Computed values

We ran PET-MAD-S 1.6 (machine-learned potential) on ZrAsS in Immm and found that its cell volume is 234.2 Å³, its number of formula units Z is 4 and its volume per atom is 19.52 Å³. We ran GGA-PBEsol on InRu in Pm-3m and found that its unit cell volume is 32.41 Å³ and its number of formula units Z is 1. When Pb9 Si2 Sn1 in P-4m2 is calculated with r2SCAN meta-GGA, the cell volume (Z = 1) is 447.1 Å³. When YSc3AlInAs6 in Pmm2 is calculated with SevenNet-l3i5 (machine-learned potential), the volume of the unit cell is 261.6 Å³ and the number of atoms in the cell is 12. We ran r²SCAN+rVV10 on Cu2 Pu1 Rb2 Se4 in C2/m and found that its unit cell volume (18 atoms) is 464.4 Å³. When MnFe3PtPd in Pmm2 is calculated with r2SCAN meta-GGA (remark: doubtful), the unit cell volume (6 atoms) is 82.49 Å³. We ran r2SCAN meta-GGA on rock-salt BP and found that its unit cell volume (Z = 4) is 80.63 Å³. When L-SbOF in Pnma is calculated with r2SCAN meta-GGA, the cell volume is 202.8 Å³ and the number of formula units Z is 4. When C2 Ge1 Si4 Sn1 in Pm is calculated with GFN1-xTB (tight binding), the cell volume V is 132.9 Å³ and the number of formula units Z is 1. When sudburyite (PdSb) is calculated with DFT-LDA, the cell volume (Z = 2) is 79.03 Å³. We ran r2SCAN meta-GGA on GeP2H2 in Fdd2 and found that its volume of the conventional unit cell is 687.6 Å³, its number of formula units Z is 8 and its volume per atom is 17.19 Å³. When Fe1 Li1 S2 in C2/m is calculated with GGA-PBEsol, the unit-cell volume (Z = 2) is 110.0 Å³ and the volume per atom is 13.75 Å³. We ran HSE06 hybrid DFT on Co1 In4 Ni1 Y2 in Amm2 and found that its unit-cell volume (Z = 2) is 328.2 Å³ and its volume per atom is 20.51 Å³. When Al2 O5 Ta1 in P1 is calculated with r2SCAN meta-GGA, the unit cell volume is 460.3 Å³, the number of formula units Z is 6 and the volume per atom is 9.590 Å³. We ran DFT-LDA on Cu3 V1 in P63/mmc and found that its conventional cell volume is 92.68 Å³ and its number of atoms in the cell is 8. When S6 Sn1 Ti1 Zr1 in P3m1 is calculated with HSE06+D3(BJ), the cell volume V is 182.7 Å³, the number of atoms in the cell is 9 and the volume per atom is 20.29 Å³. When F4 Fe1 Li1 in C2/c is calculated with r²SCAN+U, the cell volume V is 323.3 Å³, the number of atoms in the cell is 24 and the volume per atom is 13.47 Å³. We ran r²SCAN+rVV10 on Ba3Sr3Sb2As4 in P-62m and found that its conventional cell volume is 424.0 Å³ and its number of formula units Z is 1. When MgAl2GeN4 in I-4 is calculated with GGA-PBEsol, the unit cell volume is 177.0 Å³ and the number of formula units Z is 2. We ran GGA-PBE on Cd1 Mg2 Sb2 in P-3m1 and found that its unit cell volume is 137.8 Å³, its number of formula units Z is 1 and its volume per atom is 27.55 Å³. We ran SOGGA on ZrFeIrIn in F-43m and found that its unit cell volume is 252.1 Å³ and its number of atoms in the cell is 16. When K2TaBr6 in Fm-3m is calculated with MACE-MPA-0 (machine-learned potential), the volume of the unit cell (36 atoms) is 1234 Å³. When CaBiO2Br in I4mm is calculated with r2SCAN meta-GGA, the unit cell volume is 197.8 Å³, the number of atoms in the cell is 10 and the volume per atom is 19.78 Å³. We ran optB88-vdW on Ge1 Sb2 Se1 Te3 in R3m and found that its unit cell volume (hexagonal axes, 21 atoms) is 663.5 Å³.